First-principles data

Formula, Symmetry, System, Method, Remark, Result
AuAg4, Immm, -, SCAN+rVV10, -, mean atomic volume 16.8 Å3/atom
Pt2Ta, Cmcm, -, PBEsol + SOC, -, "plasma frequency along the a axis 3.2 eV; ħω_p,b 4.1 eV; plasma energy along the c axis 4.3 eV"
TaKS5, P2_1/c, -, r2SCAN meta-GGA, -, 46 component of the elastic stiffness tensor in Voigt notation -3.2 GPa
PdBi, Cmc21, -, r2SCAN meta-GGA, -, average Bader charge of Pd -0.42 e; average Bader charge of Bi 0.42 e
Zn2CuTl3F9, C2/m, -, r2SCAN+U, -, ΔE_hull 9 meV per atom; density ρ 7.71 g/cm^3; formation energy per atom including spin-orbit coupling -2.171 eV/atom
Hf4SiC2As, P-6m2, -, r2SCAN meta-GGA, -, bulk modulus B0 174 GPa
InTl2H3F6, C2/m, -, N12, doubtful: it includes the strain energy of another functional's geometry, mixing energy relative to TlHF2 and InHF2 in the R-3m structure -0.106 meV per atom
Al6GaBN8, F-43m, "Vac_N[0] center (next to 3 Al and 1 Ga), 32-atom cell", DD-r2SCANH, -, theoretical widest band gap in the vicinity of the Fermi level 2.916 eV; theoretical highest occupied to lowest unoccupied eigenvalue gap 0.000 eV
ZnCs2Te2, Ibam, -, HSE06 hybrid DFT, -, theoretical band gap 3.03 eV
PaAg2Cs2Te4, C2/m, -, r2SCAN+rVV10, -, formation energy from the elements -0.96 eV/atom
C16H24CoKO10, R3, -, HSE06 hybrid DFT, -, theoretical band gap 5.58 eV
Cu3CdTi4O12, Im-3, -, DFT-LDA, in its own antiferromagnetic order, net magnetic moment μ 0.00 μ_B/atom
BiAgGeTe3, Imm2, -, HSE06 hybrid DFT, -, theoretical energy gap including spin-orbit interaction 0.00 eV
AuNbTi, P4/nmm, +1.6% uniaxial strain along [100], r2SCAN meta-GGA, -, lowest zone-center optical phonon frequency (negative if imaginary) 82.06 1/cm
Sr4Th8Sn3Bi4Sb5, P3m1, -, r2SCAN+rVV10, -, bulk modulus B0 58 GPa
AgCs3Te, P6_3/m, -, HSE06 hybrid DFT, -, theoretical band gap 0.00 eV
beta-FeP4, -, -, perturbation theory (r2SCAN), -, AMSET input high-frequency relative permittivity 16.1
ZnZrMg2, P4mm, -, r2SCAN meta-GGA, -, mean atomic volume 20.1 Å3/atom
PbK2GeBr6, R3, at 3 GPa, DFT (PBEsol), -, "theoretical direct gap Eg,dir 1.876 eV"
Ni3MnZrSc, R3m, -, r2SCAN meta-GGA, "metallic, and in good metals electrons carry most of the heat", ratio of bulk to shear moduli (K/G) 1.84; longitudinal speed of sound 5.85 km s⁻¹; transverse speed of sound 3.28 km s⁻¹; mean sound speed 3.65 km s⁻¹; θD 449 K; κ_min 1.2 W/mK
y-Y2Si2O7, -, "P_Si center, site 2e at 0.71 0.25 0.13", DD-RSH-CAM, -, trap level Et − Ev (1+/1−) 6.49 eV; trap depth Ec − Et (1+/1−) 2.58 eV
IrRbF5, C2/c, -, HSE06 hybrid DFT, -, largest absolute integrated magnetization in any Ir atomic sphere 0.52 μB
GeSnS2, Amm2, -, LDA (VWN), doubtful: the gap is so narrow that the bands may be inverted, electron band mass 0.19 m₀
CuPd6Te, C2/m, -, r2SCAN meta-GGA, -, Pd 4d contribution to N(EF) in states per eV per Pd atom 0.37; Cu 3d contribution to N(EF) in states per eV per Cu atom 0.15; Te 5s contribution to N(EF) in states per eV per Te atom 0.11; Te 5p contribution to N(EF) in states per eV per Te atom 0.40